First-principles data

Formula  Space group  Method  Result
In2Ga3AlAs6  P3m1  PBE+D3(BJ)  conventional cell volume (Z = 1) 303.5 Å³
rhombohedral BaPbZr2O6  #146  PBEsol  conventional cell volume (hexagonal axes) 468.6 Å³; number of formula units Z 3; volume per atom 15.62 Å³
orthorhombic GaO  #71  HSE06  conventional cell volume (8 atoms) 108.3 Å³
tetragonal GaAlSe2  #140  HSE06  conventional cell volume 379.2 Å³; number of atoms in the cell 16; volume per atom 23.70 Å³
rhombohedral SrNiBr6  #166  r2SCAN  conventional cell volume (hexagonal axes, Z = 3) 731.5 Å³; volume per atom 30.48 Å³
rhombohedral In3GaAsBi3  #160  LDA  conventional cell volume (hexagonal axes) 786.1 Å³; number of atoms in the cell 24
triclinic BiPTe2S4  #1  PBEsol  conventional cell volume 218.2 Å³; number of formula units Z 1
tetragonal HfSiTe  #129  PBE  conventional cell volume 138.4 Å³; number of atoms in the cell 6
GeSi3O8  C2  PBEsol  conventional cell volume (24 atoms) 354.6 Å³
rhombohedral Lu3MgCo7Ga  #160  r2SCAN  conventional cell volume (hexagonal axes, Z = 3) 531.4 Å³; volume per atom 14.76 Å³
trigonal KRhS2  #164  WC  conventional cell volume (Z = 1) 79.56 Å³
tetragonal Pb2TiSnO6  #107  r2SCAN  conventional cell volume (20 atoms) 260.9 Å³
orthorhombic MnNbTe2  #64  r2SCAN+rVV10  conventional cell volume (Z = 8) 791.0 Å³
moganite (SiO2)  C2/c  r2SCAN  conventional cell volume 455.5 Å³; number of formula units Z 12
Rb2SrSnBr6  P21/c  r2SCAN+rVV10  conventional cell volume (20 atoms) 731.6 Å³; volume per atom 36.58 Å³
rhombohedral LaFAt2  #160  r2SCAN+D3(BJ)  conventional cell volume (hexagonal axes, Z = 3) 396.2 Å³; volume per atom 33.02 Å³
hexagonal CeSn  #194  PBEsol  conventional cell volume 126.6 Å³; number of atoms in the cell 4; volume per atom 31.64 Å³
Ca2BN2H  Pnma  r2SCAN  conventional cell volume (Z = 4) 333.1 Å³
monoclinic Pb4SnSe2Te3  #12  r2SCAN  conventional cell volume 643.1 Å³; number of atoms in the cell 20
rhombohedral Ti3HfCP3  #160  PBE  conventional cell volume (hexagonal axes, Z = 3) 353.2 Å³
tetragonal GeSi5  #119  PBEsol  conventional cell volume 245.4 Å³; number of formula units Z 2
monoclinic Ag2InGaF6  #12  PET-MAD-S 1.6 (machine-learned potential)  conventional cell volume (20 atoms) 270.3 Å³; volume per atom 13.52 Å³
orthorhombic Pt6Pd5Si  #65  PBEsol  conventional cell volume (24 atoms) 349.1 Å³; volume per atom 14.54 Å³
monoclinic Li2Sn2Se3  #12  r2SCAN+rVV10  conventional cell volume (14 atoms) 333.6 Å³; volume per atom 23.83 Å³